Computed values

compound & symmetry & functional & result \\
\hline
CaYAgS3 & C2/m & r2SCAN & mean Ag Bader volume 19.9 Å3; mean Ca Bader volume 14.1 Å3; mean Y Bader volume 14.2 Å3; mean S Bader volume 28.1 Å3 \\
MgRh$_2$Ga & Fm-3m & r2SCAN & mean Mg Bader volume 4.8 Å3; mean Rh Bader volume 19.3 Å3; mean Ga Bader volume 12.1 Å3 \\
YSc$_5$Ag$_4$ & P4/mmm & r2SCAN & mean Y Bader volume 25.2 Å3; mean Sc Bader volume 14.9 Å3; mean Ag Bader volume 28.6 Å3 \\
TlCaZnBr$_5$ & C2/c & r2SCAN+rVV10 & mean Tl Bader volume 33.5 Å3; mean Ca Bader volume 13.8 Å3; mean Zn Bader volume 13.8 Å3; mean Br Bader volume 40.1 Å3 \\
Ba$_2$CuMn$_2$F$_{14}$ & C2/c & r2SCAN+U & mean Ba Bader volume 24.1 Å3; mean Cu Bader volume 9.3 Å3; mean Mn Bader volume 6.2 Å3; mean F Bader volume 14.0 Å3 \\
BaLaTi2O6 & P4/mmm & r2SCAN+U & mean Ba Bader volume 20.8 Å3; mean La Bader volume 17.7 Å3; mean Ti Bader volume 7.0 Å3; mean O Bader volume 12.1 Å3 \\
VMnFe2 & F-43m & r2SCAN & mean V Bader volume 10.6 Å3; mean Mn Bader volume 12.6 Å3; mean Fe Bader volume 13.0 Å3 \\
VMnSi & P-62m & r2SCAN & mean V Bader volume 10.5 Å3; mean Mn Bader volume 11.9 Å3; mean Si Bader volume 15.8 Å3 \\
CsGaHfCl6 & P-31c & r2SCAN+rVV10 & mean Cs Bader volume 39.5 Å3; mean Ga Bader volume 23.7 Å3; mean Hf Bader volume 11.5 Å3; mean Cl Bader volume 34.3 Å3 \\
InI & Cmcm & r2SCAN+rVV10 & mean In Bader volume 28.0 Å3; mean I Bader volume 44.0 Å3 \\
half-Heusler HoPtSb & - & r2SCAN & mean Ho Bader volume 16.2 Å3; mean Pt Bader volume 26.0 Å3; mean Sb Bader volume 28.1 Å3 \\
SrCo$_2$B$_2$ & I4/mmm & r2SCAN & mean Sr Bader volume 18.0 Å3; mean Co Bader volume 12.3 Å3; mean B Bader volume 12.8 Å3 \\